| compound | space group | method | result |
|---|---|---|---|
| tetragonal NbSn2V5 | P-4m2, No. 115 | r2SCAN meta-GGA | Bader volume averaged over Nb sites 17.3 Å3; Bader volume averaged over V sites 13.3 Å3; Bader volume averaged over Sn sites 22.9 Å3 |
| monoclinic Au3Pd2Zn4 | C2/m, No. 12 | r2SCAN meta-GGA | Bader volume averaged over Pd sites 16.6 Å3; Bader volume averaged over Au sites 19.1 Å3; Bader volume averaged over Zn sites 11.4 Å3 |
| MgIrAs | P-62m | r2SCAN meta-GGA | Bader volume averaged over Mg sites 5.5 Å3; Bader volume averaged over Ir sites 21.9 Å3; Bader volume averaged over As sites 20.7 Å3 |
| tetragonal Ga2IrSc2 | P4/mbm, No. 127 | r2SCAN meta-GGA | Bader volume averaged over Sc sites 11.1 Å3; Bader volume averaged over Ir sites 26.9 Å3; Bader volume averaged over Ga sites 18.8 Å3 |
| triclinic C7H13Cl2Mo2NO6 | P-1, No. 2 | r2SCAN+rVV10 | Bader volume averaged over N sites 13.2 Å3; Bader volume averaged over H sites 5.6 Å3; Bader volume averaged over Mo sites 10.1 Å3; Bader volume averaged over C sites 10.3 Å3; Bader volume averaged over O sites 14.6 Å3; Bader volume averaged over Cl sites 31.0 Å3 |
| Pd6AgAu5 | P2/m | r2SCAN meta-GGA | Bader volume averaged over Pd sites 15.3 Å3; Bader volume averaged over Ag sites 14.9 Å3; Bader volume averaged over Au sites 17.3 Å3 |
| rhombohedral AgCl6MoTl2 | R-3m, No. 166 | r2SCAN+U+rVV10 | Bader volume averaged over Tl sites 33.1 Å3; Bader volume averaged over Ag sites 18.0 Å3; Bader volume averaged over Mo sites 13.6 Å3; Bader volume averaged over Cl sites 28.2 Å3 |
| orthorhombic Sc2Se4Sr | Pnma, No. 62 | r2SCAN+rVV10 | Bader volume averaged over Sr sites 18.8 Å3; Bader volume averaged over Sc sites 10.8 Å3; Bader volume averaged over Se sites 32.7 Å3 |
| monoclinic CoMnNiTe3 | P21/m, No. 11 | r2SCAN+rVV10 | Bader volume averaged over Ni sites 12.5 Å3; Bader volume averaged over Co sites 13.5 Å3; Bader volume averaged over Mn sites 12.1 Å3; Bader volume averaged over Te sites 32.3 Å3 |
| monoclinic GdO8RbW2 | C2/c, No. 15 | r2SCAN meta-GGA | Bader volume averaged over Rb sites 22.8 Å3; Bader volume averaged over Gd sites 14.2 Å3; Bader volume averaged over W sites 9.2 Å3; Bader volume averaged over O sites 13.5 Å3 |
| orthorhombic GaO8Sr4Ta | Cmmm, No. 65 | r2SCAN meta-GGA | Bader volume averaged over Sr sites 16.6 Å3; Bader volume averaged over Ga sites 6.8 Å3; Bader volume averaged over Ta sites 8.6 Å3; Bader volume averaged over O sites 14.2 Å3 |
| Zr5Si3P | P63/mcm | r2SCAN meta-GGA | Bader volume averaged over Zr sites 14.9 Å3; Bader volume averaged over Si sites 23.8 Å3; Bader volume averaged over P sites 18.9 Å3 |
| orthorhombic GePdSc | Pnma, No. 62 | r2SCAN meta-GGA | Bader volume averaged over Sc sites 11.3 Å3; Bader volume averaged over Pd sites 20.8 Å3; Bader volume averaged over Ge sites 19.7 Å3 |
| monoclinic AlCsTe3 | P21/c, No. 14 | r2SCAN+rVV10 | Bader volume averaged over Cs sites 41.8 Å3; Bader volume averaged over Al sites 7.9 Å3; Bader volume averaged over Te sites 48.9 Å3 |
| rhombohedral Ag3Mg2Sc2 | R-3m, No. 166 | r2SCAN meta-GGA | Bader volume averaged over Sc sites 12.9 Å3; Bader volume averaged over Mg sites 8.8 Å3; Bader volume averaged over Ag sites 33.4 Å3 |
| AgAuIn4 | P4/mmm | r2SCAN meta-GGA | Bader volume averaged over Ag sites 22.7 Å3; Bader volume averaged over Au sites 26.4 Å3; Bader volume averaged over In sites 23.5 Å3 |
| Ti3Ni2Al3 | P-62m | r2SCAN meta-GGA | Bader volume averaged over Ti sites 10.7 Å3; Bader volume averaged over Ni sites 18.7 Å3; Bader volume averaged over Al sites 16.1 Å3 |
| CaPd6Ag6 | Immm | r2SCAN meta-GGA | Bader volume averaged over Ca sites 14.2 Å3; Bader volume averaged over Pd sites 17.6 Å3; Bader volume averaged over Ag sites 18.0 Å3 |
| cubic Cs2AgCmBr6 | Fm-3m, No. 225 | r2SCAN+rVV10 | Bader volume averaged over Cs sites 41.2 Å3; Bader volume averaged over Ag sites 19.1 Å3; average QTAIM atomic volume of Cm 19.6 Å3; Bader volume averaged over Br sites 39.2 Å3 |
| rhombohedral K3Np3S8Sn | R-3m, No. 166 | r2SCAN+rVV10 | Bader volume averaged over K sites 21.5 Å3; Bader volume averaged over Np sites 20.9 Å3; Bader volume averaged over Sn sites 17.0 Å3; Bader volume averaged over S sites 33.0 Å3 |
| orthorhombic ScSe | Cmcm, No. 63 | r2SCAN+rVV10 | Bader volume averaged over Sc sites 12.3 Å3; Bader volume averaged over Se sites 32.5 Å3 |
| triclinic C23H22BrN3O3 | P1, No. 1 | r2SCAN+rVV10 | Bader volume averaged over C sites 9.6 Å3; Bader volume averaged over H sites 6.2 Å3; Bader volume averaged over O sites 16.5 Å3; Bader volume averaged over N sites 12.9 Å3; Bader volume averaged over Br sites 37.5 Å3 |
| rhombohedral Mg9Si5 | R32, No. 155 | r2SCAN meta-GGA | Bader volume averaged over Mg sites 6.9 Å3; Bader volume averaged over Si sites 41.9 Å3 |
| Ba4UPu3O12 | P-1 | r2SCAN+U | Bader volume averaged over Ba sites 24.4 Å3; Bader volume averaged over U sites 15.1 Å3; Bader volume averaged over Pu sites 16.4 Å3; Bader volume averaged over O sites 15.0 Å3 |
| tetragonal H8MoNa3 | I-42m, No. 121 | r2SCAN meta-GGA | Bader volume averaged over Na sites 9.7 Å3; Bader volume averaged over Mo sites 13.7 Å3; Bader volume averaged over H sites 10.2 Å3 |
| trigonal Br6CdLiY | P-31c, No. 163 | r2SCAN+rVV10 | Bader volume averaged over Li sites 4.2 Å3; Bader volume averaged over Y sites 14.6 Å3; Bader volume averaged over Cd sites 16.8 Å3; Bader volume averaged over Br sites 36.9 Å3 |
| hexagonal PPd6Zn2 | P-62m, No. 189 | r2SCAN meta-GGA | Bader volume averaged over Pd sites 16.0 Å3; Bader volume averaged over Zn sites 11.3 Å3; Bader volume averaged over P sites 11.7 Å3 |
| monoclinic AlH4ISr | C2/m, No. 12 | r2SCAN meta-GGA | Bader volume averaged over Sr sites 19.6 Å3; Bader volume averaged over Al sites 6.0 Å3; Bader volume averaged over H sites 13.1 Å3; Bader volume averaged over I sites 49.3 Å3 |
| tetragonal CaLa2Ni2 | P4/mbm, No. 127 | r2SCAN meta-GGA | Bader volume averaged over Ca sites 17.6 Å3; Bader volume averaged over La sites 26.9 Å3; Bader volume averaged over Ni sites 25.7 Å3 |
| rhombohedral F4Pu2Se | R-3m, No. 166 | r2SCAN+U | Bader volume averaged over Pu sites 17.9 Å3; Bader volume averaged over Se sites 30.5 Å3; Bader volume averaged over F sites 11.4 Å3 |
| C16H16N2S2 | P-1 | r2SCAN+rVV10 | Bader volume averaged over C sites 10.3 Å3; Bader volume averaged over H sites 6.1 Å3; Bader volume averaged over N sites 13.1 Å3; Bader volume averaged over S sites 31.2 Å3 |
| rhombohedral Ce2(C3H2O6)3·6H2O | R32, No. 155 | r2SCAN+rVV10 | Bader volume averaged over Ce sites 16.6 Å3; Bader volume averaged over H sites 1.6 Å3; Bader volume averaged over C sites 4.7 Å3; Bader volume averaged over O sites 16.1 Å3 |